{"formula": "K3ScH4F2", "sg": "P-1", "xc": "r²SCAN+rVV10", "cell volume (10 atoms) [Å³]": 174.7, "volume per atom [Å³]": 17.47}
{"formula": "tetragonal Nb3VNi4", "sg": "No. 107", "xc": "PET-OMat-S (machine-learned potential)", "cell volume [Å³]": 225.2, "number of atoms in the cell": 16}
{"formula": "tetragonal Sc2YAlN4", "sg": "No. 99", "xc": "HSE06 hybrid DFT", "cell volume [Å³]": 93.34, "number of formula units Z": 1}
{"formula": "GeSiO3", "sg": "P2/c", "xc": "SevenNet-0 (machine-learned potential)", "cell volume (Z = 12) [Å³]": 889.3}
{"formula": "tetragonal Na2MgSiSe4", "sg": "No. 121", "xc": "r²SCAN+rVV10", "cell volume (Z = 2) [Å³]": 365.6, "volume per atom [Å³]": 22.85}
{"formula": "orthorhombic Zn2NF", "sg": "No. 70", "xc": "DFT (PBEsol)", "remark": "doubtful: it relaxed to a cell whose proportions differ from the given one's by over 8%", "cell volume (Z = 8) [Å³]": 351.5}
{"formula": "Cs3SbO", "sg": "P-4m2", "xc": "r2SCAN meta-GGA", "cell volume [Å³]": 815.6, "number of formula units Z": 4}
{"formula": "monoclinic Ag3Rh3Ir6Al4", "sg": "No. 8", "xc": "DFT (PBEsol)", "cell volume [Å³]": 459.3, "number of formula units Z": 2}
{"formula": "monoclinic Ba3ZrO5", "sg": "No. 15", "xc": "r2SCAN meta-GGA", "cell volume (72 atoms) [Å³]": 1303}
{"formula": "orthorhombic SmAsS", "sg": "No. 62", "xc": "r2SCAN meta-GGA", "cell volume (12 atoms) [Å³]": 262.8}
{"formula": "MoO(PO4)", "sg": "P4/n", "xc": "r²SCAN+U+rVV10", "cell volume [Å³]": 158.9, "number of atoms in the cell": 14}
{"formula": "rhombohedral Cr4AgZnTe2Se6", "sg": "No. 160", "xc": "DFT (PBEsol)", "cell volume (hexagonal axes, 42 atoms) [Å³]": 906.1}
{"formula": "spinel ZnIn2O4", "xc": "DFT (PBEsol)", "cell volume (Z = 8) [Å³]": 713.1}
{"formula": "LaMo3N5", "sg": "Pma2", "xc": "r2SCAN meta-GGA", "cell volume (72 atoms) [Å³]": 887.8, "volume per atom [Å³]": 12.33}
{"formula": "tetragonal YPd5Se", "sg": "No. 123", "xc": "r2SCAN meta-GGA", "cell volume (Z = 1) [Å³]": 121.4}
{"formula": "hexagonal Pt2Co3In3", "sg": "No. 189", "xc": "DFT (PBEsol)", "cell volume [Å³]": 129.2, "number of formula units Z": 1}